r2SCAN+rVV10 run on Ge3As2Se6 (R-3m) finished: germanium 4s occupation number per atom = 1.9, occupied Ge 4s band center relative to the valence band maximum = -7.20 eV, germanium 4p occupation number per atom = 2.0, arsenic 4s occupation number per atom = 1.9, occupied As 4s band center relative to the valence band maximum = -10.83 eV, arsenic 4p occupation number per atom = 2.7
HSE06+SOC run on ZnRh2Se4 (Fd-3m, no. 227), holes finished: S at carrier concentration 1e+18 cm⁻³ and T = 600 K = 762 μV/K, S at carrier concentration 1e+19 cm⁻³ and T = 600 K = 564 μV/K, S at carrier concentration 1e+20 cm⁻³ and T = 600 K = 365 μV/K, S at carrier concentration 1e+21 cm⁻³ and T = 600 K = 161 μV/K
r²SCAN run on Rb2Np3ZrO12 (R-3m, no. 166), 237Np Mössbauer spectrum finished: chemical isomer shift of neptunium with respect to NpAl2 = -63 mm/s
HSE run on FrRbSb3 (Fmmm) finished: calculated minimum direct band gap = 0.34 eV, calculated Eg^SOC = 0.33 eV, calculated lowest direct energy gap with spin–orbit effects = 0.33 eV
r2SCAN+rVV10 run on amorphous Sc49Zr30Hf21 oxide (remark: a learned potential made the glass; this method failed its lab check; its conductivities tend to be low) finished: thermal conductivity (Allen-Feldman, 100 K) = 0.474 W m-1 K-1, thermal conductivity (Allen-Feldman, 150 K) = 0.689 W m-1 K-1, thermal conductivity (Allen-Feldman, 200 K) = 0.843 W m-1 K-1, thermal conductivity (Allen-Feldman, 250 K) = 0.950 W m-1 K-1, thermal conductivity (Allen-Feldman, 400 K) = 1.11 W m-1 K-1, thermal conductivity (Allen-Feldman, 500 K) = 1.16 W m-1 K-1
r2SCAN+rVV10 with HSE06 band edges run on ordered MoSe1.5S0.5 (P3m1, no. 156), point defect S_Se, 1a site, fractional coordinates 0, 0, 0.62, growth limit where the defect forms most readily finished: E_f(q = 0, EF = E_VBM) = -0.03 eV
r2SCAN, of the electrons alone, at long wavelengths run on Sr2Nb2O7 (C2/m, no. 12) finished: birefringence magnitude = 0.088, refractive index = 1.794; vs experiment: Sr2Nb2O7 (Cmc21): refractive index 2.17 (at 589 nm, greatest principal value)
HSE06, on r2SCAN's cells run on Ca3BN3 (P4/mmm, no. 123) finished: HSE06 bandgap pressure coefficient dE_g/dP = 1.4 meV per GPa, band-gap deformation potential ∂Eg/∂ln V calculated with HSE06 = -0.12 eV
r²SCAN run on Mn2Co2GaGe (Pmc21) finished: magnetic polarization J = 1.37 T, spin polarisation at the Fermi level = -10 %
r2SCAN+rVV10 run on CaSn4Se5 (Immm, no. 71) finished: bulk elastic modulus = 53 GPa
HSE run on BaYCuSe3 (Cmcm, no. 63), point defect Cu_Y (remark: further charges may be stable) finished: ε(0/-1) − Ev = 0.04 eV, Ec − ε(0/-1) = 1.73 eV, ε(-1/-2) − Ev = 0.53 eV, Ec − ε(-1/-2) = 1.24 eV
r²SCAN run on Sc4ZrIr5 (P4/mmm) finished: bulk elastic modulus = 179 GPa
r²SCAN run on Ni8Ga (I4/mmm) finished: magnetic moment per atom = 0.46 μB per atom
HSE06+SOC run on Ba3Sr3As4P2 (P-62m), electrons finished: S at carrier concentration 1e+18 cm⁻³ and T = 900 K = -534 μV/K, S at carrier concentration 1e+19 cm⁻³ and T = 900 K = -382 μV/K, S at carrier concentration 1e+20 cm⁻³ and T = 900 K = -201 μV/K, S at carrier concentration 1e+21 cm⁻³ and T = 900 K = -86 μV/K
r²SCAN run on Ca2ScRh5Si2 (P4/mbm, no. 127) finished: Fermi-level density of states = 0.34 per eV per atom
r²SCAN run on SrMg2RhZn (P4/mmm, no. 123) finished: mean Bader charge on strontium atoms = 1.32 e, mean Bader charge on magnesium atoms = 1.20 e, mean Bader charge on rhodium atoms = -3.43 e, mean Bader charge on zinc atoms = -0.30 e
r2SCAN+U and HSE06 run on Bi2MnGaO6 (P1, no. 1) (remark: signs depend on the cell's orientation) finished: piezoelectric coefficient e11 = 0.72 C/m2, piezoelectric coefficient e12 = 0.82 C/m2, piezoelectric coefficient e13 = 0.67 C/m2, piezoelectric coefficient e14 = 0.63 C/m2, piezoelectric coefficient e15 = -0.26 C/m2, piezoelectric coefficient e16 = -2.54 C/m2
r²SCAN run on TiSnSe (P4/nmm, no. 129) finished: spin polarisation at the Fermi level = 35 %
r²SCAN run on MgZrZn3 (Cmcm) finished: formation energy = -0.24 eV/atom
r²SCAN run on CaLaIrGe2 (C2/m, no. 12) finished: interband ε2 averaged over 800–2500 nm = 25
r²SCAN run on Sc12Ni6Ag (Im-3, no. 204) finished: magnetic polarization J = 0.11 T, spin polarisation at the Fermi level = -26 %
r2SCAN+rVV10 run on Cs3Nb2I9 (P63/mmc, no. 194) finished: valence-band hole effective mass within the ab plane = 2.0 m_0
r2SCAN+SOC run on CoMnTe2 (P-4m2, no. 115) finished: cobalt orbital moment m_orb for the [0 1 −0.62] spin direction = 0.087 Bohr magnetons, manganese orbital moment m_orb for the [0 1 −0.62] spin direction = 0.046 Bohr magnetons
r2SCAN+rVV10 run on MgGeSb2 (I-42d) finished: modulus of the germanium nuclear quadrupole coupling e²Qq/h = 3.48 MHz, highest zero-field quadrupole resonance frequency of the Ge nuclei = 0.580 MHz, Sb-site Vzz = -35.3 ×10²¹ V/m², Sb-site field-gradient asymmetry parameter = 0.69, modulus of the antimony nuclear quadrupole coupling e²Qq/h = 464 MHz, highest zero-field quadrupole resonance frequency of the Sb nuclei = 129 MHz